formula	symmetry	method	long-wavelength refractive index	high-frequency dielectric constant	optical constant n at 589 nm	birefringence in the long-wavelength limit	589 nm birefringence	Abbe no.
C13H9BrO	P-1, triclinic	r²SCAN+rVV10 shifted to the HSE06 gap	1.85	3.41	1.91	0.445	0.516	18